With SevenNet-l3i5 (machine-learned potential), we obtain for a vanadium atom occupying a germanium lattice site (site 1 of 2) in orthorhombic GeS2 (Fdd2) (1 out of 12) an energy of substitution of -1.05 eV.

With HSE06 with spin–orbit coupling, we obtain for holes in tetragonal Nb2Co2InSb (I-42d) a maximum power factor per unit relaxation time (PF/τ) for Seebeck magnitudes ≥ 100 μV/K at 300 K of 5.4 ×10¹⁰ W/(m K² s).

With r²SCAN, we obtain for Nb5Rh (Cmmm) an average volume of niobium atoms by Bader partitioning of 16.6 Å^3 and an average volume of rhodium atoms by Bader partitioning of 20.1 Å^3.

With r2SCAN with HSE06 band edges, we obtain for a carbon atom occupying a nitrogen lattice site (C_N) in rhombohedral ScWN3 (R3c) (reservoirs: phases into which the host would decompose) (remark: further charges may be stable) a formation energy (charge +3, Fermi level at VBM) of -1.75 eV, a formation energy (charge +1, Fermi level at VBM) of 1.89 eV, a formation energy (charge 0, Fermi level at VBM) of 4.05 eV and a formation energy (charge -1, Fermi level at VBM) of 5.12 eV.

Calculations on monoclinic RbFeBP2O8(OH) (P21/c) with r2SCAN+U yield a zz component of the Rb electric-field-gradient tensor in its principal axis system of -2.64 ×10²¹ V/m², a η of the EFG at Rb of 0.98, a Rb NQCC (absolute value) of 8.51 MHz, a Rb NQR frequency ν_NQR (highest line) of 4.89 MHz, a zz component of the Fe electric-field-gradient tensor in its principal axis system of 2.16 ×10²¹ V/m² and a η of the EFG at Fe of 0.99.

Calculations on tetragonal Tl2ZnSnSe4 (I-42m) with PBEsol yield a lattice parameter along the a axis of 7.976 angstrom, a cell length c of 6.562 angstrom, a D_calc of 7.229 g/cm³ and a mean nearest-neighbour distance of 2.704 angstrom.

Calculations on the (112) tetragonal YRh2B2C surface (I4/mmm) (B termination above YRh2C) with r²SCAN yield an average surface stress (fxx + fyy)/2 (positive in tension) of 1.2 N/m.

Calculations on BaRhBiSb (P4/nmm) with r2SCAN+rVV10 yield an unscreened plasma energy of the conduction electrons of 4.93 eV, a smallest eigenvalue of the unscreened plasma frequency tensor of 1.04 eV, an energy of the lowest-lying plasmon of 12.07 eV, a −ε′/ε″ (633 nm) of 0.49, a solar absorptance at zero transmittance of 43 % and a luminous transmittance of a 10 nm thick film of 48 %.